- RuY3O7 in Amm2, No. 38: r²SCAN rms vibrational amplitude of yttrium along a single axis at T = 298 K 0.076 Å, rms vibrational amplitude of ruthenium along a single axis at T = 298 K 0.059 Å, rms vibrational amplitude of oxygen along a single axis at T = 298 K 0.095 Å
- CuCaO2 in Cmmm, No. 65: r²SCAN rms vibrational amplitude of calcium along a single axis at T = 298 K 0.086 Å, rms vibrational amplitude of copper along a single axis at T = 298 K 0.077 Å, rms vibrational amplitude of oxygen along a single axis at T = 298 K 0.090 Å
- stillwellite-type LaGeBO5 in P31, No. 144: r²SCAN rms vibrational amplitude of lanthanum along a single axis at T = 298 K 0.072 Å, rms vibrational amplitude of germanium along a single axis at T = 298 K 0.064 Å, rms vibrational amplitude of boron along a single axis at T = 298 K 0.070 Å, rms vibrational amplitude of oxygen along a single axis at T = 298 K 0.092 Å
- TbRbS2 in R-3m, No. 166: r2SCAN+rVV10 rms vibrational amplitude of rubidium along a single axis at T = 298 K 0.121 Å, rms vibrational amplitude of terbium along a single axis at T = 298 K 0.086 Å, rms vibrational amplitude of sulfur along a single axis at T = 298 K 0.091 Å
- MnZnF6 in P-31c, No. 163: r2SCAN+U rms vibrational amplitude of zinc along a single axis at T = 298 K 0.086 Å, rms vibrational amplitude of manganese along a single axis at T = 298 K 0.074 Å, rms vibrational amplitude of fluorine along a single axis at T = 298 K 0.103 Å
- Be5Pd in F-43m, No. 216: r²SCAN rms vibrational amplitude of palladium along a single axis at T = 298 K 0.056 Å, rms vibrational amplitude of beryllium along a single axis at T = 298 K 0.077 Å
- BiY3S6 in R-3, No. 148: r2SCAN+rVV10 rms vibrational amplitude of yttrium along a single axis at T = 298 K 0.097 Å, rms vibrational amplitude of bismuth along a single axis at T = 298 K 0.101 Å, rms vibrational amplitude of sulfur along a single axis at T = 298 K 0.106 Å
- B4C in Cm: r²SCAN rms vibrational amplitude of boron along a single axis at T = 298 K 0.056 Å, rms vibrational amplitude of carbon along a single axis at T = 298 K 0.053 Å
- ScInB2O6 in R-3, No. 148: r²SCAN rms vibrational amplitude of scandium along a single axis at T = 298 K 0.065 Å, rms vibrational amplitude of indium along a single axis at T = 298 K 0.063 Å, rms vibrational amplitude of boron along a single axis at T = 298 K 0.068 Å, rms vibrational amplitude of oxygen along a single axis at T = 298 K 0.076 Å
- BaSiB2O6 in R-3, No. 148: r²SCAN rms vibrational amplitude of barium along a single axis at T = 298 K 0.085 Å, rms vibrational amplitude of silicon along a single axis at T = 298 K 0.065 Å, rms vibrational amplitude of boron along a single axis at T = 298 K 0.069 Å, rms vibrational amplitude of oxygen along a single axis at T = 298 K 0.083 Å